B2 indium bismuthide
functional: DFT (PBE)
volume of the conventional unit cell: 59.43 Å³
number of formula units Z: 1

GaAlAsSb [Pmm2, #25]
functional: DFT (r2SCAN)
volume of the conventional unit cell (4 atoms): 103.7 Å³

BaSbO3 [R3, #146]
functional: MACE-MPA-0 (machine-learned potential)
volume of the conventional unit cell (hexagonal axes, 30 atoms): 534.8 Å³

Mo4S5Se3 [Pm, #6]
functional: BEEF-vdW
remark: doubtful: it relaxed to a cell whose proportions differ from the given one's by over 8%
volume of the conventional unit cell (12 atoms): 256.1 Å³

GeSi2N4 [Cc, #9]
functional: DFT (PBE)
volume of the conventional unit cell: 290.1 Å³
number of formula units Z: 4

double perovskite Ba2FeMoO6 [Fm-3m]
functional: DFT (PBE)
volume of the conventional unit cell: 536.8 Å³
number of atoms in the cell: 40
volume per atom: 13.42 Å³

Ba2SrSi4 [P4_2/mnm, #136]
functional: DFT (r2SCAN)
volume of the conventional unit cell (28 atoms): 837.5 Å³

CaO [Pm-3m]
functional: revTPSS
volume of the conventional unit cell: 24.96 Å³
number of atoms in the cell: 2

gittinsite (CaZrSi2O7)
functional: DFT (r2SCAN)
volume of the conventional unit cell (22 atoms): 273.4 Å³
volume per atom: 12.43 Å³

YScCl3 [C2/m, #12]
functional: r2SCAN+rVV10
volume of the conventional unit cell: 470.6 Å³
number of formula units Z: 4

MnPbSeTe [Pmn2_1, #31]
functional: DFT-LDA
remark: not the ground state
volume of the conventional unit cell (Z = 2): 223.2 Å³

CsRb2TaS2Se2 [Fmm2, #42]
functional: DFT (PBEsol)
volume of the conventional unit cell (32 atoms): 1110 Å³

CsKO [P4/nmm, #129]
functional: r2SCAN+rVV10
volume of the conventional unit cell: 141.5 Å³
number of formula units Z: 2
volume per atom: 23.58 Å³

C2H8IN [C2/m, #12]
functional: rVV10
volume of the conventional unit cell: 531.4 Å³
number of atoms in the cell: 48
volume per atom: 11.07 Å³

Ru2CuAl3 [P4/mmm, #123]
functional: DFT (PBEsol)
volume of the conventional unit cell: 78.71 Å³
number of atoms in the cell: 6

Zn3InAlO6 [R3m, #160]
functional: DFT (PBEsol)
volume of the conventional unit cell (hexagonal axes, 33 atoms): 377.2 Å³
volume per atom: 11.43 Å³